DFT results

Mo4GaSnC2 [No. 187] by r2SCAN => field gradient Vzz (Ga) -11.7 ×10²¹ V/m², field gradient's asymmetry (Ga) 0.00, quadrupole coupling size (Ga) 48.3 MHz, highest NQR line (Ga) 24.2 MHz, field gradient Vzz (Sn) -25.9 ×10²¹ V/m², field gradient's asymmetry (Sn) 0.00
CaBiCuS3 [P21/m] by r2SCAN => field gradient Vzz (Ca) 0.71 ×10²¹ V/m², field gradient's asymmetry (Ca) 0.73, quadrupole coupling size (Ca) 0.698 MHz, highest NQR line (Ca) 0.141 MHz, field gradient Vzz (Bi) -12.6 ×10²¹ V/m², field gradient's asymmetry (Bi) 0.37
TaC2H6TeCl5 [No. 36] by r2SCAN+rVV10 => field gradient Vzz (Te) -54.8 ×10²¹ V/m², field gradient's asymmetry (Te) 0.61
CaNi4Sb12 [No. 204] by r2SCAN => field gradient Vzz (Ca) 0.00 ×10²¹ V/m², field gradient Vzz (Ni) -0.81 ×10²¹ V/m², field gradient's asymmetry (Ni) 0.00, quadrupole coupling size (Ni) 3.17 MHz, highest NQR line (Ni) 1.59 MHz, field gradient Vzz (Sb) -8.77 ×10²¹ V/m²
BaFeMo2O8 [No. 12] by r2SCAN+U => field gradient Vzz (Ba) -20.2 ×10²¹ V/m², field gradient's asymmetry (Ba) 0.03, quadrupole coupling size (Ba) 115 MHz, highest NQR line (Ba) 57.5 MHz, field gradient Vzz (Fe) 19.9 ×10²¹ V/m², field gradient's asymmetry (Fe) 0.33
Sr2Zn15Ga2 [No. 166] by r2SCAN => field gradient Vzz (Sr) 0.15 ×10²¹ V/m², field gradient's asymmetry (Sr) 0.00, quadrupole coupling size (Sr) 1.10 MHz, highest NQR line (Sr) 0.183 MHz, field gradient Vzz (Ga) -6.08 ×10²¹ V/m², field gradient's asymmetry (Ga) 0.00
Na4BeBr6 [Cc] by r2SCAN+rVV10 => field gradient Vzz (Be) -0.092 ×10²¹ V/m², field gradient's asymmetry (Be) 0.74, quadrupole coupling size (Be) 0.117 MHz, highest NQR line (Be) 0.064 MHz
La2Cu2Ga3 [No. 63] by r2SCAN => field gradient Vzz (Cu) -3.06 ×10²¹ V/m², field gradient's asymmetry (Cu) 0.01, quadrupole coupling size (Cu) 16.3 MHz, highest NQR line (Cu) 8.13 MHz
CrSbTe4 [No. 12] by r2SCAN+rVV10 => field gradient Vzz (Cr) 1.57 ×10²¹ V/m², field gradient's asymmetry (Cr) 0.08, quadrupole coupling size (Cr) 5.70 MHz, highest NQR line (Cr) 2.85 MHz, field gradient Vzz (Sb) 4.52 ×10²¹ V/m², field gradient's asymmetry (Sb) 0.03
LiIn(IO3)4 [No. 2] by r2SCAN+rVV10 => field gradient Vzz (Li) 0.076 ×10²¹ V/m², field gradient's asymmetry (Li) 0.26, quadrupole coupling size (Li) 0.073 MHz, highest NQR line (Li) 0.037 MHz, field gradient Vzz (In) -5.26 ×10²¹ V/m², field gradient's asymmetry (In) 0.87
elpasolite Cs2NaLaBr6 by r2SCAN+rVV10 => field gradient Vzz (Cs) 0.00 ×10²¹ V/m², field gradient Vzz (Na) 0.00 ×10²¹ V/m², field gradient Vzz (La) 0.00 ×10²¹ V/m², field gradient Vzz (Br) 3.81 ×10²¹ V/m², field gradient's asymmetry (Br) 0.00, quadrupole coupling size (Br) 28.4 MHz
RbH2SI [Pmma] by r2SCAN+rVV10 => field gradient Vzz (Rb) 3.85 ×10²¹ V/m², field gradient's asymmetry (Rb) 0.10, quadrupole coupling size (Rb) 12.4 MHz, highest NQR line (Rb) 6.22 MHz, field gradient Vzz (H) 1.91 ×10²¹ V/m², field gradient's asymmetry (H) 0.15